Simulation summary

The Sb$_{\mathrm{Sn}}$ defect in monoclinic Zn$_{2}$Sn$_{2}$As$_{3}$P (C2) was studied in r²SCAN+rVV10 with HSE06 band edges, where its trap level E$_{t}$ − E$_{v}$ (0/+1) equals 0.93 eV and its trap depth E$_{c}$ − E$_{t}$ (0/+1) equals 0.04 eV. Within r²SCAN, the La$_{\mathrm{Ca}}$ defect in cubic CaF$_{2}$ (Fm$\bar{3}$m) (remark: the host may rearrange around La_Ca(-1)) is found to have a trap level E$_{t}$ − E$_{v}$ (-1/0) of 7.70 eV. The V$_{\mathrm{Si}}$ defect in triclinic SrSiO$_{3}$ (P$\bar{1}$) (site 2i at 0.38 0.66 0.71) was studied in HSE06, where its trap level E$_{t}$ − E$_{v}$ (+1/+2) equals 0.89 eV, its trap depth E$_{c}$ − E$_{t}$ (+1/+2) equals 5.30 eV, its trap level E$_{t}$ − E$_{v}$ (-2/-1) equals 3.07 eV and its trap depth E$_{c}$ − E$_{t}$ (-2/-1) equals 3.12 eV. The Pb$_{\mathrm{Bi}}$ defect in tetragonal NdBi$_{2}$O$_{4}$Br (P4/mmm) was studied in HSE06 (remark: 4f levels left out), where its trap level E$_{t}$ − E$_{v}$ (0/+1) equals 0.32 eV, its trap depth E$_{c}$ − E$_{t}$ (0/+1) equals 1.82 eV, its trap level E$_{t}$ − E$_{v}$ (-1/0) equals 0.46 eV and its trap depth E$_{c}$ − E$_{t}$ (-1/0) equals 1.68 eV. Within DD-RSH-CAM, the O$_{\mathrm{i}}$ defect in orthorhombic BaGeO$_{3}$ is found to have a trap level E$_{t}$ − E$_{v}$ (-2/-1) of 4.86 eV and a trap depth E$_{c}$ − E$_{t}$ (-2/-1) of 2.77 eV. Within HSE06, the V$_{\mathrm{In}}$-Ga$_{\mathrm{Zn}}$ associate in monoclinic InGaZnO$_{4}$ (P2/m) (an ordered alloy) (remark: the host may rearrange around Ga_Zn–v_In(+1); Ga_Zn–v_In can rearrange into a lower defect) is found to have a trap level E$_{t}$ − E$_{v}$ (-1/+1) of 1.00 eV and a trap depth E$_{c}$ − E$_{t}$ (-1/+1) of 1.98 eV. Interstitial Te in MgCdTe2 (Pmn21) was studied in r²SCAN+rVV10 with HSE06 band edges (remark: further charges may be stable), where its trap level E$_{t}$ − E$_{v}$ (0/+1) equals 0.26 eV, its trap depth E$_{c}$ − E$_{t}$ (0/+1) equals 2.09 eV, its trap level E$_{t}$ − E$_{v}$ (-2/0) equals 2.25 eV and its trap depth E$_{c}$ − E$_{t}$ (-2/0) equals 0.10 eV. Within r²SCAN with HSE06 band edges, the O$_{\mathrm{P}}$ defect in monoclinic Zn$_{2}$Si$_{2}$AsP$_{3}$ (C2) (site 4c at 0.25 0.76 0.27) is found to have a trap level E$_{t}$ − E$_{v}$ (-1/+1) of 1.45 eV and a trap depth E$_{c}$ − E$_{t}$ (-1/+1) of 0.45 eV. Within DD-RSH-CAM, the V$_{\mathrm{Bi}}$ defect in trigonal BiB$_{2}$O$_{4}$F (P3$_{2}$) is found to have a trap level E$_{t}$ − E$_{v}$ (+1/+2) of 1.87 eV, a trap depth E$_{c}$ − E$_{t}$ (+1/+2) of 5.53 eV, a trap depth E$_{c}$ − E$_{t}$ (0/+1) of 4.98 eV, a trap level E$_{t}$ − E$_{v}$ (-1/0) of 2.98 eV and a trap depth E$_{c}$ − E$_{t}$ (-1/0) of 4.41 eV. Within HSE06, the Br$_{\mathrm{Se}}$ defect in sulvanite-type Cu$_{3}$VSe$_{4}$ is found to have a trap level E$_{t}$ − E$_{v}$ (0/+1) of 0.20 eV, a trap depth E$_{c}$ − E$_{t}$ (0/+1) of 1.53 eV, a trap level E$_{t}$ − E$_{v}$ (-1/0) of 1.02 eV and a trap depth E$_{c}$ − E$_{t}$ (-1/0) of 0.71 eV. Within DD-RSH-CAM, the F$_{\mathrm{O}}$ defect in tetragonal Ge$_{3}$O$_{4}$ (P4$_{2}$/mbc) (site 8g at 0.33 0.83 0.25) is found to have a trap level E$_{t}$ − E$_{v}$ (-1/+1) of 2.55 eV and a trap depth E$_{c}$ − E$_{t}$ (-1/+1) of 1.32 eV. Within HSE06, the N$_{\mathrm{S}}$ defect in beta-GeS$_{2}$ (P2$_{1}$/c) (site 4e at 0.07 0.17 0.6) is found to have a trap level E$_{t}$ − E$_{v}$ (-1/0) of 1.42 eV and a trap depth E$_{c}$ − E$_{t}$ (-1/0) of 2.05 eV.